rhombohedral Li₂SrCaI₆ (lithium strontium calcium iodide) (R3) by r²SCAN+rVV10 -> cell volume (hexagonal axes) 1092 Å³, number of formula units Z 3
trigonal iron(II) sulfide (P321) by DFT-HSE06 -> cell volume 194.2 Å³, number of formula units Z 6